Computed values

Calculations on the strontium bismuth selenide SrBi₂Se₄ in Cmcm with r²SCAN+rVV10 yield a B/G of 2.40, a v_l of 3.55 km/s, a transverse speed of sound of 1.84 km/s, a mean sound velocity v_m of 2.06 km/s, a Debye temperature θ_D of 199 K and a minimum phonon thermal conductivity of 0.42 W/(m K).
Calculations on Ta2NbMo in P4/mmm with r2SCAN (remark: metallic, and in good metals electrons carry most of the heat) yield a B/G of 4.51, a v_l of 4.52 km/s, a transverse speed of sound of 1.87 km/s, a mean sound velocity v_m of 2.12 km/s, a Debye temperature θ_D of 244 K and a minimum phonon thermal conductivity of 0.69 W/(m K).
Calculations on α-lithium uranyl phosphate in P1̄ with r2SCAN yield a B/G of 1.98, a v_l of 3.95 km/s, a transverse speed of sound of 2.17 km/s, a mean sound velocity v_m of 2.42 km/s, a Debye temperature θ_D of 305 K and a minimum phonon thermal conductivity of 0.83 W/(m K).
With r2SCAN, we obtain for intermetallic La₂Zn₇Al in P4̄m2 (remark: metallic, and in good metals electrons carry most of the heat) a B/G of 1.94, a v_l of 4.46 km/s, a transverse speed of sound of 2.47 km/s, a mean sound velocity v_m of 2.75 km/s, a Debye temperature θ_D of 304 K and a minimum phonon thermal conductivity of 0.72 W/(m K).
Calculations on ReBe22 in Fd-3m with r2SCAN (remark: metallic, and in good metals electrons carry most of the heat) yield a B/G of 0.86, a v_l of 10.3 km/s, a transverse speed of sound of 6.96 km/s, a mean sound velocity v_m of 7.60 km/s, a Debye temperature θ_D of 1120 K and a minimum phonon thermal conductivity of 3.3 W/(m K).
With r2SCAN, we obtain for the zirconium manganese nickel phosphide Zr₄MnNiP₂ in Pm (remark: metallic, and in good metals electrons carry most of the heat) a B/G of 1.71, a v_l of 6.23 km/s, a transverse speed of sound of 3.57 km/s, a mean sound velocity v_m of 3.97 km/s, a Debye temperature θ_D of 458 K and a minimum phonon thermal conductivity of 1.1 W/(m K).
With r²SCAN+rVV10, we obtain for Y₄NiTe₂Se in P2/m (remark: metallic, and in good metals electrons carry most of the heat) a B/G of 1.84, a v_l of 4.40 km/s, a transverse speed of sound of 2.47 km/s, a mean sound velocity v_m of 2.75 km/s, a Debye temperature θ_D of 276 K and a minimum phonon thermal conductivity of 0.59 W/(m K).
With r2SCAN, we obtain for AgF3 in Pnma a B/G of 0.90, a v_l of 2.86 km/s, a transverse speed of sound of 1.91 km/s, a mean sound velocity v_m of 2.09 km/s, a Debye temperature θ_D of 249 K and a minimum phonon thermal conductivity of 0.60 W/(m K).
With r2SCAN, we obtain for L10 VIr in P4/mmm (remark: metallic, and in good metals electrons carry most of the heat) a B/G of 2.01, a v_l of 5.57 km/s, a transverse speed of sound of 3.05 km/s, a mean sound velocity v_m of 3.40 km/s, a Debye temperature θ_D of 423 K and a minimum phonon thermal conductivity of 1.1 W/(m K).
With r2SCAN, we obtain for intermetallic NiPt in P1 (remark: metallic, and in good metals electrons carry most of the heat) a B/G of 2.65, a v_l of 4.56 km/s, a transverse speed of sound of 2.29 km/s, a Debye temperature θ_D of 322 K and a minimum phonon thermal conductivity of 0.91 W/(m K).
With r2SCAN, we obtain for intermetallic Eu₃Rh₄Al₁₂ in P6₃/mmc (remark: metallic, and in good metals electrons carry most of the heat) a B/G of 1.46, a v_l of 5.97 km/s, a transverse speed of sound of 3.57 km/s, a mean sound velocity v_m of 3.95 km/s, a Debye temperature θ_D of 457 K and a minimum phonon thermal conductivity of 1.1 W/(m K).
In experiments on GdCo12B6 (R-3m), the Debye temperature is 480 K (calorimetric, specific heat). With r2SCAN, we obtain for the gadolinium cobalt boride GdCo₁₂B₆ in R3̄m (remark: metallic, and in good metals electrons carry most of the heat) a B/G of 1.81, a v_l of 6.74 km/s, a transverse speed of sound of 3.80 km/s, a mean sound velocity v_m of 4.23 km/s, a Debye temperature θ_D of 588 K and a minimum phonon thermal conductivity of 1.7 W/(m K).
With r2SCAN, we obtain for intermetallic Th₆Cd₂₃ in Fm3̄m (remark: metallic, and in good metals electrons carry most of the heat) a B/G of 2.19, a v_l of 3.48 km/s, a transverse speed of sound of 1.85 km/s, a mean sound velocity v_m of 2.07 km/s, a Debye temperature θ_D of 215 K and a minimum phonon thermal conductivity of 0.48 W/(m K).
With r2SCAN, we obtain for intermetallic ScFe₂Pd₉ in P4/mmm (remark: metallic, and in good metals electrons carry most of the heat) a B/G of 2.62, a v_l of 5.06 km/s, a transverse speed of sound of 2.55 km/s, a mean sound velocity v_m of 2.86 km/s, a Debye temperature θ_D of 346 K and a minimum phonon thermal conductivity of 0.94 W/(m K).
Calculations on langasite Ba₃Fe₃NbSi₂O₁₄ with r²SCAN+U yield a B/G of 2.31, a v_l of 5.51 km/s, a transverse speed of sound of 2.89 km/s, a mean sound velocity v_m of 3.23 km/s, a Debye temperature θ_D of 394 K and a minimum phonon thermal conductivity of 1.1 W/(m K).
Calculations on the hafnium zirconium arsenide HfZr₂As₃ in Immm with r2SCAN (remark: metallic, and in good metals electrons carry most of the heat) yield a B/G of 1.88, a v_l of 5.21 km/s, a transverse speed of sound of 2.90 km/s, a mean sound velocity v_m of 3.23 km/s, a Debye temperature θ_D of 354 K and a minimum phonon thermal conductivity of 0.83 W/(m K).
With r2SCAN, we obtain for CaIr2Al9 in I41/amd (remark: metallic, and in good metals electrons carry most of the heat) a B/G of 2.20, a v_l of 5.83 km/s, a transverse speed of sound of 3.10 km/s, a mean sound velocity v_m of 3.46 km/s, a Debye temperature θ_D of 405 K and a minimum phonon thermal conductivity of 1.0 W/(m K).
Calculations on intermetallic SrMnAl₄ in Pmma with r2SCAN (remark: metallic, and in good metals electrons carry most of the heat) yield a B/G of 1.26, a v_l of 5.65 km/s, a transverse speed of sound of 3.50 km/s, a mean sound velocity v_m of 3.86 km/s, a Debye temperature θ_D of 425 K and a minimum phonon thermal conductivity of 0.96 W/(m K).
With r2SCAN, we obtain for Pt7ZnGe2 in I4/mmm (remark: metallic, and in good metals electrons carry most of the heat) a B/G of 3.63, a v_l of 4.17 km/s, a transverse speed of sound of 1.87 km/s, a mean sound velocity v_m of 2.11 km/s, a Debye temperature θ_D of 250 K and a minimum phonon thermal conductivity of 0.70 W/(m K).
With r2SCAN, we obtain for intermetallic La₂Ru₃Ir in R3̄m (remark: metallic, and in good metals electrons carry most of the heat) a B/G of 11.8, a v_l of 3.96 km/s, a transverse speed of sound of 1.09 km/s, a mean sound velocity v_m of 1.25 km/s, a Debye temperature θ_D of 139 K and a minimum phonon thermal conductivity of 0.48 W/(m K).
With r2SCAN, we obtain for La₄O₄SeS₂ in Amm2 a B/G of 2.38, a v_l of 4.83 km/s, a transverse speed of sound of 2.51 km/s, a mean sound velocity v_m of 2.80 km/s, a Debye temperature θ_D of 305 K and a minimum phonon thermal conductivity of 0.73 W/(m K).
With r²SCAN+rVV10, we obtain for Cr(C3H6O)2(SCN)2 in P-1 a B/G of 2.35, a v_l of 3.60 km/s, a transverse speed of sound of 1.87 km/s, a mean sound velocity v_m of 2.10 km/s, a Debye temperature θ_D of 279 K and a minimum phonon thermal conductivity of 0.82 W/(m K).
With r²SCAN+rVV10, we obtain for C₁₃H₇Cl₃O₂ in P1̄ a B/G of 2.39, a v_l of 3.06 km/s, a transverse speed of sound of 1.59 km/s, a mean sound velocity v_m of 1.78 km/s, a Debye temperature θ_D of 231 K and a minimum phonon thermal conductivity of 0.66 W/(m K).
Calculations on the lanthanum iron boride La₂Fe₅B₄ in Fmmm with r2SCAN (remark: metallic, and in good metals electrons carry most of the heat) yield a B/G of 1.76, a v_l of 5.93 km/s, a transverse speed of sound of 3.37 km/s, a mean sound velocity v_m of 3.75 km/s, a Debye temperature θ_D of 476 K and a minimum phonon thermal conductivity of 1.3 W/(m K).